DFT results

At the r2SCAN+rVV10 shifted to the HSE06 gap level, triclinic C12H10AgN5O3 in P-1 shows a refractive index (589 nm, 60° from c) of 1.69, a refractive index at 589 nm for light polarized at 37° to b of 1.89 and a refractive index (589 nm, 31° from c) of 2.01.